We ran r2SCAN+rVV10 on Zn₃Mg₃Se₅Te (space group No. 156) and found that its enthalpy of formation is -1.07 eV per atom.

We ran PBEsol on Ga₃Ni₂CoZr₃ (space group No. 189) and found that its enthalpy of formation is -0.66 eV per atom.

When tetragonal cesium superoxide (space group No. 139) is calculated with BEEF-vdW, the enthalpy of formation is -0.94 eV per atom. Measurements on it find a formation enthalpy of -68.3 kcal/mol (298 K).

We ran r2SCAN on Au₃La₃Sb₂AsH₃ (space group No. 146) and found that its enthalpy of formation is -0.87 eV per atom.

We ran r2SCAN on fcc nickel (NM calculation) and found that its enthalpy of formation is 0.12 eV per atom.

We ran r2SCAN on Zr₁₀Ge₇ (space group No. 162) and found that its enthalpy of formation is -0.88 eV per atom.

When In₅CdLa₂ (space group No. 139) is calculated with r2SCAN+rVV10, the enthalpy of formation is -0.56 eV per atom.

When Ga₂Ge₂S₅ (space group No. 33) is calculated with r2SCAN, the enthalpy of formation is -0.56 eV per atom.

We ran HSE06+D3 on BeCuAgSiTe₄ (space group No. 82) and found that its enthalpy of formation is -0.18 eV per atom.

We ran r2SCAN+U on BiFePaO6 (space group Cmm2) and found that its enthalpy of formation is -2.31 eV per atom.

When NdH₂Br (space group No. 166) is calculated with r2SCAN+rVV10, the enthalpy of formation is -1.25 eV per atom.

When AuCu₇ (space group No. 225) is calculated with r2SCAN, the enthalpy of formation is 0.00 eV per atom.

When BaMg2Cu3 (space group P4/mmm) is calculated with r2SCAN+rVV10, the enthalpy of formation is 0.10 eV per atom.

When PtGeTe (space group No. 198) is calculated with HSE06, the enthalpy of formation is -0.58 eV per atom.

When Al₂AgMgSr (space group No. 44) is calculated with TPSS, the enthalpy of formation is -0.19 eV per atom.

We ran r2SCAN+U on Rb₂Pu₃O₁₄Te₂ (space group No. 2) and found that its enthalpy of formation is -2.24 eV per atom.